DFT results

triclinic C22H10Cl4N2 (No. 2), at 3 GPa by r2SCAN+rVV10 -> electron effective mass 1.23 m0
tetragonal Rb2CaMgSb2 (No. 115), +1% uniaxial strain along [001], other dimensions held by r2SCAN -> electron effective mass 0.19 m0